AsDyORu [P4/nmm, no. 129] was studied in DFT (r2SCAN), where its resistivity at 300 K (a) equals 19 μΩ cm and its resistivity at 300 K (c) equals 1600 μΩ cm.
ordered Sr0.5Ca0.5GaSi [P63/mmc, no. 194] was studied in DFT (r2SCAN), where its resistivity at 300 K (a) equals 100 μΩ cm and its resistivity at 300 K (c) equals 140 μΩ cm.
Within DFT (r2SCAN), magnesium nickel boride (MgNi3B2) [P6422, no. 181] is found to have a resistivity at 300 K (a) of 43 μΩ cm and a resistivity at 300 K (c) of 22 μΩ cm.
Ca2Cu5Al5 [Pmmm] was studied in DFT (r2SCAN), where its resistivity at 300 K (a) equals 10 μΩ cm, its resistivity at 300 K (b) equals 16 μΩ cm and its resistivity at 300 K (c) equals 15 μΩ cm.